PBEsol predicts that MgZn4Se2Te3 [I-4m2] (+2.4% uniaxial strain along [001], other dimensions held) has a ΔE vs. the undeformed cell of 2.972 meV atom⁻¹ and a stress along the uniaxial loading direction (positive for tension) of 1.605 GPa.
Stillinger-Weber (force field) predicts that the zinc selenide ZnSe (+3.6% [110]/[001] shear strain) has a ΔE vs. the undeformed cell of 2.814 meV atom⁻¹ and a shear stress component of 1.114 GPa.
r2SCAN predicts that monoclinic K1 La1 Rb1 Te4 Y1 [No. 10] (under biaxial strain of -1.6% in the (001) plane) has a ΔE vs. the undeformed cell of 3.585 meV atom⁻¹ and a mean in-plane stress σ∥ (positive = tensile) of -0.943 GPa.
PET-OMat-S (machine-learned potential) gives monoclinic ordered Ga0.4Sc0.6N [No. 12] (under biaxial strain of +3% in the (010) plane) a ΔE vs. the undeformed cell of 20.46 meV atom⁻¹ and a mean in-plane stress σ∥ (positive = tensile) of 9.268 GPa.